Computed values

crystal; theory; formation energy per atom [eV atom⁻¹]
Nb6Ni7 mu phase; DFT-r2SCAN; -0.21